Computed values

1. BaRuV2O8 (space group P-3m1): HSE06 (remark: another spin order may be lower) net moment per formula unit 2.00 μB
2. hexagonal Hf2Sc3Ge3 (space group #193): r2SCAN net moment per formula unit 0.00 μB